DFT results

## C4H14CdCl4N2 (space group P21/c), p-type transport
HSE06 with spin–orbit coupling results
Seebeck coefficient at 600 K (doping 1e+18 per cm³): 759 μV/K
Seebeck coefficient at 600 K (doping 1e+19 per cm³): 560 μV/K
Seebeck coefficient at 600 K (doping 1e+20 per cm³): 362 μV/K
Seebeck coefficient at 600 K (doping 1e+21 per cm³): 158 μV/K

## TiP-type hafnium phosphide, CB electrons
r²SCAN with spin–orbit coupling results
remark: The undoped crystal's own electrons and holes change the coefficient by 10 μV/K or more up to 10²¹ per cm³ at 300 K, up to 10²¹ at 600 K and up to 10²¹ at 900 K, and the second set's often at heavier doping and lower temperature too. Those values hang on the overlap, and on giving electrons and holes the same relaxation time. r2SCAN can close a real gap
Seebeck coefficient at 600 K (doping 1e+18 per cm³): -25 μV/K
Seebeck coefficient at 600 K (doping 1e+19 per cm³): -25 μV/K
Seebeck coefficient at 600 K (doping 1e+20 per cm³): -26 μV/K
Seebeck coefficient at 600 K (doping 1e+21 per cm³): -27 μV/K

## C6H12Li2O12S2 (space group P-1), CB electrons
r²SCAN with spin–orbit coupling results
remark: The electrons are so heavy that they may hop rather than move in bands, which the calculation assumes
Seebeck coefficient at 600 K (doping 1e+18 per cm³): -748 μV/K
Seebeck coefficient at 600 K (doping 1e+19 per cm³): -549 μV/K
Seebeck coefficient at 600 K (doping 1e+20 per cm³): -350 μV/K
Seebeck coefficient at 600 K (doping 1e+21 per cm³): -141 μV/K

## BiMg2O2(AsO4) (space group Cmcm), CB electrons
r²SCAN with spin–orbit coupling results
Seebeck coefficient at 600 K (doping 1e+18 per cm³): -663 μV/K
Seebeck coefficient at 600 K (doping 1e+19 per cm³): -464 μV/K
Seebeck coefficient at 600 K (doping 1e+20 per cm³): -267 μV/K
Seebeck coefficient at 600 K (doping 1e+21 per cm³): -77 μV/K

## octalithium plumbate (space group R-3), p-type transport
r²SCAN with spin–orbit coupling results
Seebeck coefficient at 600 K (doping 1e+18 per cm³): 850 μV/K
Seebeck coefficient at 600 K (doping 1e+19 per cm³): 652 μV/K
Seebeck coefficient at 600 K (doping 1e+20 per cm³): 453 μV/K
Seebeck coefficient at 600 K (doping 1e+21 per cm³): 257 μV/K

## Sn2Sb2Te5 (space group P-3m1), CB electrons
r²SCAN with spin–orbit coupling results
remark: The undoped crystal's own electrons and holes change the coefficient by 10 μV/K or more up to 10¹⁸ per cm³ at 300 K, up to 10¹⁹ at 600 K and up to 10²⁰ at 900 K, and the second set's often at heavier doping and lower temperature too. Those values, of which some even have their sign reversed, hang on the gap, and on giving electrons and holes the same relaxation time. r2SCAN usually makes a gap too narrow. HSE06 gives these bands a gap of 0.15 eV
Seebeck coefficient at 600 K (doping 1e+18 per cm³): 148 μV/K
Seebeck coefficient at 600 K (doping 1e+20 per cm³): -123 μV/K

## Bi3SbTe6 (space group R-3m), CB electrons
HSE06 with spin–orbit coupling results
Seebeck coefficient at 600 K (doping 1e+18 per cm³): 14 μV/K
Seebeck coefficient at 600 K (doping 1e+19 per cm³): -74 μV/K
Seebeck coefficient at 600 K (doping 1e+20 per cm³): -88 μV/K

## Tl2SiSe3 (space group P-1), p-type transport
r²SCAN with spin–orbit coupling results
Seebeck coefficient at 600 K (doping 1e+18 per cm³): 655 μV/K
Seebeck coefficient at 600 K (doping 1e+19 per cm³): 457 μV/K
Seebeck coefficient at 600 K (doping 1e+20 per cm³): 265 μV/K
Seebeck coefficient at 600 K (doping 1e+21 per cm³): 99 μV/K